rhombohedral SrZnSbBr (#166) by r2SCAN+rVV10 → Zn quadrupolar coupling constant CQ (absolute value) 3.05 MHz, highest ν_NQR(Zn) 0.916 MHz, principal component of the electric field gradient at the antimony site -6.72 ×10²¹ V/m², electric field gradient asymmetry η at the antimony nucleus 0.00, Sb quadrupolar coupling constant CQ (absolute value) 88.2 MHz, highest ν_NQR(Sb) 26.5 MHz
monoclinic Ag2MnCr2S6 (#12), (0 1 0) slab, t_film = 15.4 Å by PET-OMat-S (machine-learned potential) → surface energy 0.5 J m-2
hexagonal NbMoCN (#187), C_N[0], relative to the pure elements, supercell of 32 atoms by PBEsol (remark: doubtful: the cell isn't fully relaxed) → E_f 1.7 eV
orthorhombic TbPt2Si (#62), (0 1 0) slab, terminated by TbSi over Pt by r²SCAN → work function φ 3.1 eV
monoclinic Rb2ThSnS4 (#10) by PBEsol (remark: doubtful) → orientationally averaged effective hole mass (harmonic average) 0.514 m₀
trigonal YScCu2Ga2 (#164) by PBEsol → minimum optical phonon frequency ω_min at the Γ point (imaginary modes negative) 82.60 cm-1
Ti2AlC MAX phase (P63/mmc), dilute Cu solute by r²SCAN (remark: it replaces Al; with a chemical potential of -0.83 eV for the replaced atom) → E_sol relative to the pure solute element 0.69 eV
tetragonal PtAg5Au4 (#123) by r²SCAN → N(EF) with SOC 0.29 per eV per atom